First-principles data

With DFT (r2SCAN), we obtain for Hf2FeN2 (I4/mmm) a unit cell volume (Z = 2) of 116.9 Å³.
Calculations on CoPtNiAl3 (Amm2) with PET-OMat-S (machine-learned potential) yield a unit cell volume of 155.0 Å³ and a number of formula units Z of 2.